Simulation summary

Sn2TiCsCl8 (space group P-1, #2) by HSE06 => highest Ti on-site moment magnitude within atom-centered spheres 0.81 μB
Ba2CoReO6 (space group Fm-3m) by HSE06 => highest Co on-site moment magnitude within atom-centered spheres 2.65 μB, highest Re on-site moment magnitude within atom-centered spheres 0.43 μB